DFT results

At the r2SCAN meta-GGA level, the (101̄) face of manganese cobalt silicide MnCoSi₂ in P2₁ shows a surface energy of 1.87 J/m². At the HSE06 hybrid DFT level, the rubidium dysprosium hafnium selenide Rb₃Dy₃HfSe₈ in R3̄m (remark: 4f levels left out) shows a calculated least direct gap of 2.29 eV, a calculated band gap with spin-orbit coupling of 2.12 eV and a calculated least direct gap with spin-orbit coupling of 2.12 eV. At the r2SCAN meta-GGA level, intermetallic Mg₃RhGa in Cmcm shows a wavelength (dip in reflectance) of 400 nm and a reflectance (dip in reflectance) of 54 %. At the r2SCAN meta-GGA level, intermetallic Sr₂Pt₃Zn₅ in Ibam shows a volume of 19.5 Å³ per atom. At the r²SCAN+DMFT at 600 K with a fixed double counting, paramagnetic level, La2Rh3Bi2 in I213 shows a paramagnet's gap by DMFT of 0.0 eV, a mass enhancement by DMFT of 1.05, an electronic heat capacity coefficient γ by DMFT, per formula unit of 6.3 mJ/(mol K²), a largest instantaneous local moment along one axis by DMFT of 1.16 μB and a paramagnet's largest lasting local moment along one axis by DMFT of 0.01 μB. According to HSE06+SOC, intermetallic BaSrMgBi₂ in Cmc2₁ has a undoped Seebeck coefficient (a, 300 K) of -396 μV/K, a undoped Seebeck coefficient (a, 600 K) of -235 μV/K, a undoped Seebeck coefficient (a, 900 K) of -179 μV/K and a undoped Seebeck coefficient (b, 900 K) of 99 μV/K. According to r2SCAN meta-GGA, TaCoCuAl in F-43m has an electrons per atom (filled shells, Al 3p) of 2.7 and a band centre from the Fermi level (filled shells, Al 3p) of -3.85 eV. At the r²SCAN shifted to the HSE06 gap level, AgSiBO₄ in I4̄ shows a refractive index at 589 nm (across c) of 1.71 and a refractive index at 589 nm (along c) of 1.70. According to r²SCAN+U, SrMnF5 in C2/c has a nearest neighbours (Mn–F) of 1.82 Å and a nearest neighbours (Sr–F) of 2.40 Å. At the PET-MAD-S 1.6 (machine-learned potential) level, Fr₅BrClI₃ in Cm shows an elastic Debye temperature of 78.38 K. At the r²SCAN+rVV10 level, amorphous Ge₃₉Se₃₇As₂₄ (remark: a learned potential made the glass) shows a density of 4.802 g/cm³, a Young's modulus of 35.610 GPa, a mean coordination of 3.033, a mean bond length of 2.456 Å and a formation energy of -0.060 eV/atom. At the r²SCAN+rVV10 level, C₁₁H₁₄Cl₃NO₃ in P2₁ shows an electron mass (along b) of 4.0 m_e, an electron mass (along [101]) of 8.7 m_e and an electron mass (at 19° from [10−1]) of 43 m_e.